Crystal & Symmetry & Method & Conduction-band effective mass normal to the (001) plane [m₀] & Electron effective mass along b [m₀] & Electron effective mass along a [m₀] \\
\hline
AuLiP2 & #9 & r2SCAN & 0.28 & 0.43 & 0.49 \\